DFT results

crystal	symmetry	functional	result
monoclinic PtNiGeSi	No. 6	DFT-PBEsol	unit cell volume 112.1 Å³; number of atoms in the cell 8; volume per atom 14.02 Å³
tetragonal MgInGaTe4	No. 82	r2SCAN+rVV10	unit cell volume (Z = 2) 466.1 Å³